Simulation summary

When Sn2Ti3B4 (space group #164) is calculated with DFT-PBEsol, the unit cell volume is 112.2 Å³ and the number of formula units Z is 1.
When In2NiYb (space group #63) is calculated with DFT-r2SCAN, the unit-cell volume is 331.5 Å³, the number of formula units Z is 4 and the volume per atom is 20.72 Å³.
We ran DFT-PBEsol on LaCd (space group Pmma) and found that its conventional cell volume (Z = 2) is 110.2 Å³.
We ran r2SCAN+rVV10 on C3H10CdCl2O2S (space group #33) and found that its unit cell volume (Z = 4) is 877.8 Å³.